r2SCAN+U predicts that CuFeVO5 (C2/c) has an energy above the lowest-energy combination of other phases of 29 meV/atom.
r2SCAN+U predicts that Na2CuFeO4 (C2/m) has an energy above the lowest-energy combination of other phases of 25 meV/atom.
r2SCAN+rVV10 gives Bi3SbBrCl3 (No. 12) an energy above the lowest-energy combination of other phases of 29 meV/atom.
r2SCAN+U predicts that FeCrO3 (No. 161) has an energy above the lowest-energy combination of other phases of 8 meV/atom.
DFT (r2SCAN) gives PaPtIn (F-43m) an energy above the lowest-energy combination of other phases of 48 meV/atom.
r2SCAN+rVV10 predicts that CsBr2F (No. 99) has an energy above the lowest-energy combination of other phases of -6 meV/atom.
DFT (r2SCAN) predicts that NaSrFe2O6 (No. 225) has an energy above the lowest-energy combination of other phases of 72 meV/atom.
DFT (r2SCAN) predicts that Li10Ti3Si2O15 (Cmc21) has an energy above the lowest-energy combination of other phases of 48 meV/atom and an E_coh of 5.49 eV atom⁻¹.
DFT (r2SCAN) predicts that LiTbMgHg4 (I-4m2) has an energy above the lowest-energy combination of other phases of 34 meV/atom and a density of states at the Fermi level of 0.29 per eV per atom.
DFT-PBE predicts that KI3 (No. 12) has an energy above the lowest-energy combination of other phases of 26 meV/atom.
DFT (r2SCAN) predicts that tetragonal CoS (No. 129) has an energy above the lowest-energy combination of other phases of 146 meV/atom.
r2SCAN+rVV10 gives ordered ZrI1.5Br0.5 (No. 8) an energy above the lowest-energy combination of other phases of 20 meV/atom.
r2SCAN+rVV10 predicts that SnAsPS (No. 31) has an energy above the lowest-energy combination of other phases of 51 meV/atom.
r2SCAN+rVV10 gives Sr2Pb(PO4)2 (No. 160) an energy above the lowest-energy combination of other phases of 1 meV/atom.
r2SCAN+rVV10 predicts that CoAsP2 (No. 44) has an energy above the lowest-energy combination of other phases of 29 meV/atom.
DFT (r2SCAN) predicts that NbS (No. 109) has an energy above the lowest-energy combination of other phases of 69 meV/atom and a density of states at the Fermi level of 0.52 per eV per atom.
DFT (r2SCAN) gives Yb3Ag11 (No. 38) an energy above the lowest-energy combination of other phases of 36 meV/atom and a density of states at the Fermi level of 0.60 per eV per atom.
r2SCAN+rVV10 predicts that Hg2SnCl6 (No. 12) has an energy above the lowest-energy combination of other phases of 15 meV/atom.
DFT (r2SCAN) predicts that Ti2SbS (P63/mmc) has an energy above the lowest-energy combination of other phases of 36 meV/atom.
DFT (r2SCAN) gives LaMn2B2 (No. 139) an energy above the lowest-energy combination of other phases of 96 meV/atom.
rev-vdW-DF2 gives SnBrF3 (No. 129) an energy above the lowest-energy combination of other phases of -3 meV/atom.
r2SCAN+rVV10 gives La2O(CN2)2 (C2/c) an energy above the lowest-energy combination of other phases of -18 meV/atom and an E_coh of 6.62 eV atom⁻¹.
r2SCAN+rVV10 gives Ta6C3S (R-3m) an energy above the lowest-energy combination of other phases of 26 meV/atom and a density of states at the Fermi level of 0.28 per eV per atom.
r2SCAN+U gives Ga2Cr3O8 (P1) an energy above the lowest-energy combination of other phases of 51 meV/atom.
DFT-PBE gives KZnSb (P63/mmc) an energy above the lowest-energy combination of other phases of -93 meV/atom.
r2SCAN+rVV10 gives Ba2BiBrCl6 (Immm) an energy above the lowest-energy combination of other phases of 109 meV/atom.
r2SCAN+rVV10 gives AtIBr (No. 2) an energy above the lowest-energy combination of other phases of 60 meV/atom.
DFT (r2SCAN) gives W2Mn3B5 (Amm2) an energy above the lowest-energy combination of other phases of 11 meV/atom and a density of states at the Fermi level of 0.28 per eV per atom.
DFT (r2SCAN) predicts that YBC (C2/m) has an energy above the lowest-energy combination of other phases of 25 meV/atom.
DFT (r2SCAN) gives BaPtCd (No. 129) an energy above the lowest-energy combination of other phases of 44 meV/atom.
r2SCAN+U gives LiAgV2Cl6 (No. 146) an energy above the lowest-energy combination of other phases of 22 meV/atom.
DFT (r2SCAN) gives Gd2Pt12B5 (No. 1) an energy above the lowest-energy combination of other phases of 22 meV/atom.